Calculated properties

r²SCAN run on CaCu6As2 [P4/mmm, #123] finished: ρλ product along the least favorable axis = 15.2 ×10⁻¹⁶ Ω m²
r²SCAN run on HfTa4B6 [Cmmm, #65] finished: ρλ product along the least favorable axis = 23.0 ×10⁻¹⁶ Ω m²